Calculations on the (001) MgGa2SiAs4 surface (space group I-42m) (top layer half a plane of Ga, then 2 As) with r²SCAN yield a tensile surface stress averaged over directions of -0.1 N/m.
With r²SCAN, we obtain for the (110) L12 CuAu3 surface (top layer half a plane of Au, then CuAu) a tensile surface stress averaged over directions of 1.7 N/m.
With r²SCAN, we obtain for the (110) Sc2Rh5GaB2 surface (space group P4/mbm) (top layer half a plane of Ga, then ScRh2) a tensile surface stress averaged over directions of 1.9 N/m.
Calculations on the (111) surface of Pd2MnSn (space group Fm-3m) (ending in half a plane of Mn over Pd) with r²SCAN yield a tensile surface stress averaged over directions of 0.5 N/m.
With r²SCAN, we obtain for the (001) Pt2NiGe surface (space group Fmmm) (top layer half a plane of Pt, then Ge) a tensile surface stress averaged over directions of 1.7 N/m.
Calculations on the (10-11) surface of HfNbGaC (space group P-3m1) (ending in half a plane of C over Ga) with r²SCAN yield a tensile surface stress averaged over directions of 0.7 N/m.
With r²SCAN, we obtain for the (01-15) surface of Co3InSnS2 (space group R-3m) (ending in half a plane of CoSn over S) a tensile surface stress averaged over directions of 0.9 N/m.
With r²SCAN, we obtain for the (100) Zr2Se surface (space group Pnnm) (top layer Se, then Zr) a tensile surface stress averaged over directions of 1.2 N/m.
With r²SCAN, we obtain for the (001) Sc5Se6 surface (space group C2/m) (top layer half a plane of Sc, then 3 Se) a tensile surface stress averaged over directions of -0.5 N/m.
Calculations on the (101) surface of NaUO2(BO3) (space group Pbcm) (ending in 2 O (out of NaO3) over O (out of OB), B (out of OB), NaO (out of NaO3) and U) with r²SCAN yield a tensile surface stress averaged over directions of 0.2 N/m.
With r2SCAN+U, we obtain for the (010) Sr4CoHfO8 surface (space group Cmmm) (top layer O, then O and 2 Sr) a tensile surface stress averaged over directions of 1.4 N/m.
With r²SCAN, we obtain for the (010) ScSn3 surface (space group Cmcm) (top layer 2 Sn, then Sc) a tensile surface stress averaged over directions of 0.2 N/m.
Calculations on the (112) SrAu2Sn2 surface (space group P4/nmm) (top layer AuSn, then Sr2Au2Sn2) with r²SCAN yield a tensile surface stress averaged over directions of 0.4 N/m.
With r²SCAN, we obtain for the (10-11) Zr3Al4C6 surface (space group R-3m) (top layer C, then Zr and Al) a tensile surface stress averaged over directions of -0.2 N/m.
With r²SCAN, we obtain for the (010) Ag2Cr2O7 surface (space group P-1) (top layer half a plane of O, then O) a tensile surface stress averaged over directions of 0.7 N/m.
With r²SCAN, we obtain for the (100) CeRuB2 surface (space group Pnma) (top layer Ru, then 2 B) a tensile surface stress averaged over directions of 1.2 N/m.
Calculations on the (110) Heusler MgNi2Sb surface (top layer MgNi2Sb, then MgNi2Sb) with r²SCAN yield a tensile surface stress averaged over directions of 2.6 N/m.
With r2SCAN+rVV10, we obtain for the (20-1) SiSeS surface (space group C2/m) (top layer S, then Se) a tensile surface stress averaged over directions of -0.1 N/m.
Calculations on the (10-10) Zr6ON surface (space group R-3) (top layer Zr6ON, then Zr6ON) with r²SCAN yield a tensile surface stress averaged over directions of 1.9 N/m.
With r²SCAN, we obtain for the (010) Sr2Rh4PtB4 surface (space group Fmmm) (top layer half a plane of Sr2Pt, then 2 B) a tensile surface stress averaged over directions of 1.9 N/m.
With r2SCAN+rVV10, we obtain for the (20-1) surface of Ba3Cu2As4 (space group C2/m) (ending in BaAs over As) a tensile surface stress averaged over directions of 0.2 N/m.
With r²SCAN, we obtain for the (100) ordered W0.25Mo0.75 surface (space group C2/m) (top layer WMo3, then WMo3) a tensile surface stress averaged over directions of 3.6 N/m.
Calculations on the (10-2) surface of CuV3O8 (space group P-1) (ending in O over O) with r²SCAN yield a tensile surface stress averaged over directions of 0.2 N/m.
Calculations on the (101) AgZn2InTe4 surface (space group I-42m) (top layer half a plane of Ag, then Te) with r2SCAN+rVV10 yield a tensile surface stress averaged over directions of 0.1 N/m.